First-principles data

With HSE06, we obtain for a configurationally random alloy of Cu₀.₃₃₃Ag₂.₆₆₇PSe₄ (space group Pmn2₁, orthorhombic) an energy of the lowest conduction band near the k-point (0, 0, 0.37) above the valence-band top of 1.87 eV.